Formula; Symmetry; Theory; Volume in a learned potential, at its own relaxed structure [Å³ per atom]; Formation energy in a learned potential, at its own relaxed structures [eV per atom]; Energy above rivals in a learned potential, at its own relaxed structures [meV per atom]
In3O5; C2/c; the learned potential PET-MAD, at its own relaxed structure and not DFT's; 12.31; -1.618; 122